First-principles data

Task: estimate the r²SCAN result for manganese iron telluride (MnFe3Te4) (P-42m).
Answer: unit cell volume 214.2 Å³ and number of atoms in the cell 8

Task: estimate the r²SCAN result for Hg2GeSiP4 (I-4).
Answer: unit cell volume (16 atoms) 348.1 Å³

Task: estimate the LAK result for Ba3P3O10Cl (Pca21).
Answer: unit cell volume (Z = 4) 1148 Å³ and volume per atom 16.88 Å³

Task: estimate the HSE result for lutetium titanium oxide (Lu2TiO5) (Pnma).
Answer: cell volume (Z = 4) 411.2 Å³

Q: What does PET-OMat-S (machine-learned potential) give for Ti4Ru5Al intermetallic (P4/mmm)?
A: The cell volume is 144.2 Å³, the number of atoms in the cell is 10 and the volume per atom is 14.42 Å³.

Q: What does r2SCAN+U give for Li5Fe3Si2O10 (P-1)?
A: The conventional cell volume is 165.8 Å³ and the number of atoms in the cell is 20.

Q: What does r2SCAN+rVV10 give for SnVO3F (P21/c)?
A: The cell volume V (Z = 4) is 275.5 Å³.

Task: estimate the PET-OMat-S (machine-learned potential) result for TiSiC2 (P-4m2).
Answer: volume of the unit cell (Z = 1) 47.85 Å³ and volume per atom 11.96 Å³

Q: What does r²SCAN give for L12 Zr3Al?
A: The conventional cell volume (Z = 1) is 83.84 Å³.

Q: What does GGA-PBEsol give for Cu2InBSe4 (I-4)?
A: The conventional cell volume (16 atoms) is 323.1 Å³.

Q: What does HSE give for BaGeN2 (Pbca)?
A: The unit cell volume is 1003 Å³ and the number of formula units Z is 16.

Task: estimate the PET-OMat-S (machine-learned potential) result for TiWAl2 intermetallic (I4/mmm).
Answer: volume of the unit cell (8 atoms) 125.0 Å³